NiRh2Cu [Pmm2]; r²SCAN+SOC; orbital moments (spins along b, Ni): 0.055 μB; orbital moments (spins along c, Ni): 0.054 μB; orbital moments (spins along c, Cu): 0.004 μB